According to a dielectric-dependent hybrid with spin–orbit coupling, the β-AlGaO3–β-(AlxGa1−x)2O3 (x = 0.375) heterointerface, strained to β-AlGaO3 (010) (remark: this method failed a lab check: barrier for holes) has a hole barrier from the first layer into the second of -0.0223 eV.